With r2SCAN+rVV10, we obtain for Rb2CuGaP2 in Pmmn a unit-cell volume (Z = 2) of 300.4 Å³.